Calculations on EuTiO₃Cl (space group C2/m, No. 12) with DFT (PBEsol) yield a minimum interatomic distance of 1.838 Å.